Simulation summary

Compound  Space group  Method  Result
half-Heusler NbIrGe  F-43m  r2SCAN meta-GGA  unit cell volume (Z = 4) 214.4 Å³
Y3PdGa3Ge2  P-62m  r2SCAN meta-GGA  unit cell volume (9 atoms) 178.7 Å³
MgZn2O3  P63mc  rigid-ion Morse (force field)  unit cell volume (12 atoms) 141.3 Å³
platinum (Pt)  I4/mmm  EAM (force field)  unit cell volume 31.14 Å³; number of atoms in the cell 2; volume per atom 15.57 Å³
ZrMoGeSi3  Amm2  DFT (PBE)  unit cell volume (Z = 2) 186.7 Å³
AgInGeS4  I-4  PBEsol+D3  unit cell volume 321.1 Å³; number of atoms in the cell 14; volume per atom 22.93 Å³
Ti2V2Mn  Fmmm  r2SCAN meta-GGA  unit cell volume 280.5 Å³; number of formula units Z 4
Pd2Au3Cd2Si3  P2/m  DFT (PBEsol)  unit cell volume 171.4 Å³; number of formula units Z 1
TiRhPdGa  F-43m  r2SCAN meta-GGA  unit cell volume (Z = 4) 232.2 Å³; volume per atom 14.51 Å³
SiGe  Imm2  r2SCAN meta-GGA  unit cell volume 181.0 Å³; number of formula units Z 4; volume per atom 22.62 Å³
copper aluminum disulfide (CuAlS2)  R-3m  PET-OMAD-S (machine-learned potential)  unit cell volume (hexagonal axes, Z = 3) 218.5 Å³
Sc2GaAs  Cmcm  r2SCAN meta-GGA  unit cell volume (Z = 4) 326.1 Å³
AgScO2  R-3m  HSE06 hybrid DFT  unit cell volume (hexagonal axes) 215.2 Å³; number of atoms in the cell 12
Y4SeTe5  C2/m  r2SCAN meta-GGA  unit cell volume 682.7 Å³; number of formula units Z 2
BiMg2O2(PO4)  Cmcm  HSEsol  unit cell volume (Z = 4) 482.0 Å³; volume per atom 12.05 Å³
Co4Zr3Ge6  I4/mmm  DFT (PBE)  unit cell volume (26 atoms) 407.4 Å³
BeZnSiGeAs4  I-4  GAM  unit cell volume 350.1 Å³; number of atoms in the cell 16
ZnMgO2  Pmmn  rigid-ion Morse (force field)  unit cell volume 74.30 Å³; number of formula units Z 2
KAgC2  P4/mmm  HSE06 hybrid DFT  unit cell volume (Z = 1) 98.97 Å³; volume per atom 24.74 Å³
MnFe5Si4  C2/m  r2SCAN meta-GGA  unit cell volume (20 atoms) 207.6 Å³
BaPbW2O6  Fm-3m  HSE06 hybrid DFT  unit cell volume 514.4 Å³; number of formula units Z 4
Rb4TeO5  I4  r2SCANh  unit cell volume (20 atoms) 405.6 Å³
Hf4Al3C6  P63/mmc  MACE-MPA-0 (machine-learned potential)  unit cell volume (Z = 2) 314.1 Å³
GdSeS  Cmce  r2SCAN+D3  unit cell volume 583.2 Å³; number of formula units Z 8
AgCuIn2S4  I-4  PET-OMAD-S (machine-learned potential)  unit cell volume 356.3 Å³; number of formula units Z 2; volume per atom 22.27 Å³
GaAl4P2As3  I-4m2  r2SCAN meta-GGA  unit cell volume 436.9 Å³; number of formula units Z 2; volume per atom 21.84 Å³
Fr2PbCl6  Fm-3m  r2SCAN+rVV10  unit cell volume (36 atoms) 1156 Å³
smithsonite (ZnCO3)  R-3c  DFT (PBEsol)  unit cell volume (hexagonal axes) 280.4 Å³; number of atoms in the cell 30
Ta6Mo  C2/m  r2SCAN meta-GGA  unit cell volume 247.3 Å³; number of formula units Z 2
Sn3SiS8  Immm  MACE-MPA-0 (machine-learned potential)  unit cell volume 542.4 Å³; number of formula units Z 2; volume per atom 22.60 Å³
AlIn2Ga3Sb6  P31m  r2SCAN meta-GGA  unit cell volume (12 atoms) 372.0 Å³
GeSi2O6  C2  rigid-ion Morse (force field)  unit cell volume (18 atoms) 247.2 Å³